DFT results

Al₂NP (space group P3m1, no. 156) / PET-OMat-S (machine-learned potential) / conventional cell volume (Z = 1) 60.98 Å³
ZnGeO₃ (space group R32, no. 155) / rMS-RPBEl / unit cell volume (hexagonal axes, Z = 6) 303.6 Å³ / volume per atom 10.12 Å³
beryllium copper indium telluride (Be₂CuInTe₄) (space group I-42m, no. 121) / LDA / unit cell volume 397.4 Å³ / number of formula units Z 2
In₃PAs₂ (space group Imm2, no. 44) / r2SCAN+D3(BJ) / volume of the unit cell (Z = 2) 324.4 Å³
zinc-blende SnGe / MACE-MPA-0 (machine-learned potential) / unit cell volume 227.8 Å³ / number of formula units Z 4
Zr₂TiSe₃H₃I₃ (space group Cm, no. 8) / rVV10 / unit cell volume 495.3 Å³ / number of atoms in the cell 24 / volume per atom 20.64 Å³
K5LiS6 (space group Amm2) / PET-OMAD-S (machine-learned potential) / conventional cell volume (Z = 2) 665.4 Å³
yttrium germanide (Y₃Ge) (space group Pnma, no. 62) / r²SCAN / cell volume V (Z = 4) 455.0 Å³
La₂AlSiBr₂ (space group P3m1, no. 156) / r2SCAN+rVV10 / unit cell volume (Z = 1) 171.4 Å³ / volume per atom 28.56 Å³
NbPtTe5 (space group Cmcm) / r2SCAN+rVV10 / unit cell volume 787.4 Å³ / number of atoms in the cell 28
Nb3W4Mo (space group P4mm) / r²SCAN / unit cell volume (8 atoms) 132.5 Å³ / volume per atom 16.57 Å³
ZrTaB4 (space group Immm) / LDA / conventional cell volume (12 atoms) 111.4 Å³
AlMoCo6 (space group P4/mmm) / GGA-PBE / unit cell volume 90.71 Å³ / number of atoms in the cell 8
La2AlSi2 (space group Immm) / HISS / unit cell volume (10 atoms) 233.6 Å³
SC16 GaAs / PET-OMAD-S (machine-learned potential) / unit cell volume 334.3 Å³ / number of formula units Z 8
yttrium scandium indium nitride (YSc₂InN₄) (space group I-4m2, no. 119) / PET-OMat-S+D3(BJ) (machine-learned potential) / cell volume V (16 atoms) 199.1 Å³
gold aluminum chloride (AuAlCl₄) (space group C2/m, no. 12) / PBE+D3(BJ) / unit cell volume 277.4 Å³ / number of formula units Z 2
Sb2O3 (space group Pna21) / GGA-PBE / unit cell volume (20 atoms) 489.0 Å³
magnesium zinc sulfide (MgZn₂S₃) (space group P-3m1, no. 164) / MACE-MPA-0 (machine-learned potential) / cell volume V (6 atoms) 101.4 Å³ / volume per atom 16.90 Å³
FeCo₂Zn intermetallic (space group P4/mmm, no. 123) / GGA-PBE / conventional cell volume (4 atoms) 46.69 Å³ / volume per atom 11.67 Å³
RuRhAl₂ intermetallic (space group Pm, no. 6) / r²SCAN / volume of the unit cell (Z = 3) 158.2 Å³
B2 TiNi / r2SCAN+D3 / cell volume 26.20 Å³ / number of atoms in the cell 2
Ni₅ZrO₄(BO₃)₂ (space group Pnma, no. 62) / r²SCAN / conventional cell volume 697.7 Å³ / number of atoms in the cell 72
Sr5S4Se (space group C2/m) / r²SCAN / unit cell volume 564.5 Å³ / number of formula units Z 2